DFT results

compound; space group; functional; real part of the dielectric function at 633 nm; imaginary permittivity ε″ at 633 nm
tetragonal BaNi₈As₄; I4/m; DFT (r2SCAN); -2.6; 15
orthorhombic Ti₃NiIr₂ZnAl₂; Amm2; DFT (r2SCAN); 5.3; 27